We ran HSE06 + spin-orbit coupling on electron carriers in alpha-lithium orthoborate and found that its Seebeck coefficient at room temperature and a carrier concentration of 1e+18 cm⁻³ is -453 μV/K, its Seebeck coefficient at room temperature and a carrier concentration of 1e+19 cm⁻³ is -259 μV/K and its Seebeck coefficient at room temperature and a carrier concentration of 1e+20 cm⁻³ is -96 μV/K.

When monoclinic RuH2Cl6 (C2/c, monoclinic) is calculated with r2SCAN+rVV10, the magnetic moment is 0.22 Bohr magnetons per atom.

We ran r²SCAN on hexagonal Ba2ThGeO6 (P63/mmc, hexagonal) and found that its average volume per atom is 15.8 Å³/atom.

We ran HSE12s on orthorhombic Pd2PtAuZn (Cmcm, orthorhombic) and found that its DOS within ~0.2 eV of E_F is 0.354 states/eV per atom.

We ran r2SCAN+rVV10 on triclinic C24H22N4O8S2 (P-1, triclinic) and found that its hull distance is 230 meV/atom, its cohesive energy is 5.01 eV/atom and its theoretical density is 1.62 g/cm^3.

We ran rev-vdW-DF2 on tetragonal Cu2MoSe4 (I-42m, tetragonal) (+3.6% shear, axes [100] and [001]) and found that its median energy of optical excitations is 3.019 eV, its E_strained − E_unstrained is 1.095 meV/atom and its shear stress σ_s is 0.434 GPa.

We ran r²SCAN on Zr2GeSi (P21/m) and found that its mean imaginary part of the interband dielectric function from 800 to 2500 nm is 40.

When monoclinic ScVTe2O8 (P21/c, monoclinic) is calculated with r2SCAN+rVV10, the magnitude of C_Q(V) is 3.63 MHz and the frequency of the uppermost V NQR line is 0.722 MHz.